First-principles data

## CoO$_2$F$_4$ (#2)
r²SCAN+U+rVV10 results
magnitude of the O quadrupole coupling constant: 7.76 MHz
highest ν$_{NQR}$(O): 2.25 MHz